Calculated properties

| compound | space group | method | HSE06 conduction-band complexity factor | minimum eigenvalue of the electron effective mass tensor at the HSE06 level [m_0] | effective mass m* of electrons along the axis of largest mass from the HSE06 hybrid functional [m_0] | smallest HSE06 direct gap between the first and second conduction bands near the band edge [eV] | assured electron complexity factor (HSE06) | assured electron density-of-states effective mass (HSE06) [m_0] |
|---|---|---|---|---|---|---|---|---|
| Mg2ZnS3 | Cmc21 | HSE | 1 | 0.25 | 0.27 | 1.05 | 1 | 0.25 |
| InPSSi | P63mc, No. 186 | HSE | 21.3 | 0.28 | 1.93 | 0.00 | 21.3 | 3.02 |